Calculated properties

Within DFT (r2SCAN), CaRhZn5 in P4/mmm is found to have a calculated band gap of 0.0 eV.

Cd5S4Se in I-4 was studied in DSH, where its calculated band gap equals 2.4 eV.

Within DD-r2SCANH, iodyl fluoride (IO2F) in Cc (+3% equibiaxial strain in (010)) is found to have a calculated band gap of 4.5 eV.

In2LaO6Sc in R-3 (+1.6% strain applied along the [11-20] axis) was studied in hybrid DFT (HSE06), where its calculated band gap equals 4.3 eV.

Within GW (G₀W₀@r2SCAN), Bi2Mg2Sr in P-3m1 is found to have a calculated band gap of 1.5 eV.

Within r2SCAN+rVV10, C19H13N in C2/c is found to have a calculated band gap of 2.0 eV.

Within hybrid DFT (HSE06), In4Se7Sn in Pmn2_1 is found to have a calculated band gap of 2.3 eV.

Within hybrid DFT (HSE06), Al4AsP3 in I-42m (+1.2% strain applied along the [001] axis) is found to have a calculated band gap of 2.1 eV.